Computed values

DFT-r2SCAN run on tetragonal Ti4Tc4Si7 (space group No. 139) finished: volume of the conventional unit cell (60 atoms) = 873.0 Å³, volume per atom = 14.55 Å³
MACE-MPA-0 (machine-learned potential) run on monoclinic NbCr7 (space group No. 12) finished: volume of the conventional unit cell (16 atoms) = 203.7 Å³
DFT-PBE run on BeSiAs2 (space group R3m) finished: volume of the conventional unit cell (hexagonal axes, Z = 3) = 232.5 Å³, volume per atom = 19.38 Å³
r²SCAN+U run on monoclinic LiFeSi2O6 (space group No. 15) finished: volume of the conventional unit cell (Z = 4) = 419.2 Å³, volume per atom = 10.48 Å³